DFT-PBEsol gives Co(Rh) in trigonal RhCu2 (space group No. 164) (1 in 9) a density of states within about 0.4 eV of the Fermi level of 0.776 states/eV per atom, a spin polarisation near the Fermi level of -12.43 %, a net spin moment of the cell of 2.557 μB and a largest spin moment on one atom of 1.560 μB.
DFT-PBEsol gives Ge(Al) (next to 8 Al and 4 V) in tetragonal TaVAl6 (space group No. 123) (8.33% Ge) a density of states within about 0.4 eV of the Fermi level of 0.365 states/eV per atom.
HSE12+SOC predicts that BaSr2ZrAl2O9 (space group P-3m1) (-0.5% biaxial strain in the (0001) plane) has a density of states within about 0.4 eV of the Fermi level of 0.359 states/eV per atom, an energy relative to the unstrained cell of 0.653 meV/atom and a mean in-plane stress, positive in tension of -1.682 GPa.
HSE12 gives rock-salt InP a density of states within about 0.4 eV of the Fermi level of 0.389 states/eV per atom.
DFT-PBEsol predicts that Ti(Sc) in rock-salt ScSe (space group No. 225) (1 in 16) has a density of states within about 0.4 eV of the Fermi level of 0.655 states/eV per atom and a spin polarisation near the Fermi level of 1.61 %.
DFT-PBEsol predicts that Tl(Ga) in tetragonal Hf4ZnGa (space group No. 124) (1 in 4) has a density of states within about 0.4 eV of the Fermi level of 1.056 states/eV per atom.
DFT-HSE06 predicts that neutral Va(Ga) in tetragonal Ti6Ga2N (space group No. 123) (36-atom cell) has a density of states within about 0.4 eV of the Fermi level of 0.656 states/eV per atom.
optB88-vdW gives orthorhombic LaCuAuGe2 (space group No. 22) a density of states within about 0.4 eV of the Fermi level of 0.283 states/eV per atom.